Calculations on NbMo2Pt2Al4 in C222 (at 4 GPa) with DFT-PBEsol yield a mean density of states in a window of roughly ±0.2 eV centred on E<sub>F</sub> of 0.791 states/eV per atom.
Calculations on WC-type molybdenum mononitride with DFT-PBEsol yield a lowest zone-center optical phonon frequency (negative if imaginary) of 507.2 cm⁻¹.
Calculations on rhenium ditelluride in #2 with HSE06+D3 yield a formation energy per atom of -0.17 eV atom⁻¹.
With r2SCAN+rVV10, we obtain for amorphous As<sub>39</sub>S<sub>19</sub>Se<sub>42</sub> (remark: a learned potential made the glass) a mass density of 4.03 g/cm3.
Calculations on BaCaSi<sub>4</sub> in #55 with DFT-r2SCAN yield a formation energy per atom of -0.34 eV atom⁻¹.
Calculations on a N substitutional on S in CuInSeS in #9 (in the growth regime where the defect forms most readily) with r2SCAN with HSE06 band edges yield a formation energy for E<sub>F</sub> in the middle of the band gap of 2.65 eV.
Calculations on Ca2Pt4InAl3 in P-4m2 with DFT-r2SCAN yield a formation energy per atom of -1.01 eV atom⁻¹.
With DFT-HSE06, we obtain for CsRb3Br4F4 in Amm2 a ρ of 3.774 g/cm3, an average nearest-neighbor distance of 2.559 Å, an a of 5.886 Å, a b lattice parameter of 5.885 Å, a lattice parameter c of 19.94 Å and an average distance from Rb to its 5 nearest neighbors of 2.912 Å.
Calculations on FeCo<sub>3</sub>Ge in #63 with DFT-r2SCAN yield a ρλ along the worst axis of 17.4 ×10⁻¹⁶ Ω m² and a spin polarization P of the electric current of 78 %.
With r2SCAN+rVV10, we obtain for cesium uranyl chloride in #12 (temperature: 300 K) a heat capacity at constant volume (C<sub>v</sub>) of 1.33 MJ/(m³ K).
With r2SCAN+U, we obtain for K3ZnNi2F9 in P-3m1 a net spin moment of 0.00 μB/atom.
With r2SCAN+U, we obtain for CrSnO<sub>2</sub> in #194 (remark: metallic, and in good metals electrons carry most of the heat) a Pugh's ratio B/G of 2.26, a P-wave velocity V<sub>P</sub> of 6.12 km s⁻¹, a sound velocity v<sub>T</sub> (shear mode) of 3.23 km s⁻¹, a Debye sound velocity v<sub>D</sub> of 3.61 km s⁻¹, a θ<sub>D</sub> of 454 K and a minimum lattice thermal conductivity of 1.2 W/(m·K).
With TASK, we obtain for CoAl6Ge2 in P-62m (P-62m order with 42% unlike pairs) a mean density of states in a window of roughly ±0.4 eV centred on E<sub>F</sub> of 0.297 states/eV per atom.
With DFT-r2SCAN, we obtain for Ba<sub>3</sub>In<sub>2</sub>Sn<sub>7</sub> in #166 an In-site V<sub>zz</sub> of -3.85 ×10²¹ V/m², a quadrupole asymmetry parameter for indium of 0.00, an In NQCC (absolute value) of 71.9 MHz and a maximum indium nuclear quadrupole resonance (NQR) frequency of 12.0 MHz.
With DFT-r2SCAN, we obtain for calcium carbide in #3 a computed bandgap of 1.11 eV.
Calculations on SmZnTl in #194 with DFT-r2SCAN yield a cell volume per atom of 23.9 Å³/atom.